Computed values

## AlNi2Cu5 [C2/m], at 20 GPa
DFT-r2SCAN results
distance from Al to its farthest first-shell neighbor: 2.485 Å
ΔV/V_0: -8.915 %